{"formula": "Al₃Tl₄Ge₃O₁₂Br", "sg": "#218", "xc": "r²SCAN", "volume of the unit cell [Å³]": 893.8, "number of formula units Z": 2}
{"formula": "BAl₃P₃As", "sg": "#25", "xc": "PET-OMAD-S (machine-learned potential)", "unit-cell volume [Å³]": 148.3, "number of formula units Z": 1, "volume per atom [Å³]": 18.54}
{"formula": "MgS", "sg": "#156", "xc": "PET-MAD-S 1.6 (machine-learned potential)", "conventional cell volume (12 atoms) [Å³]": 272.6}
{"formula": "SnMoS₄", "sg": "#187", "xc": "r2SCAN+rVV10", "unit cell volume [Å³]": 121.0, "number of formula units Z": 1}
{"formula": "Sn₂GePb₉", "sg": "#156", "xc": "r2SCAN+rVV10", "unit cell volume [Å³]": 458.6, "number of formula units Z": 1, "volume per atom [Å³]": 38.22}
{"formula": "Ag₃Sc₂Ca", "sg": "#123", "xc": "r²SCAN", "cell volume V [Å³]": 128.6, "number of formula units Z": 1}
{"formula": "FeSi-type CoSi", "xc": "MACE-MPA-0 (machine-learned potential)", "conventional cell volume (8 atoms) [Å³]": 85.90}
{"formula": "RhPtTe₃", "sg": "#166", "xc": "r2SCAN+D4", "volume of the unit cell (hexagonal axes) [Å³]": 713.4, "number of formula units Z": 6, "volume per atom [Å³]": 23.78}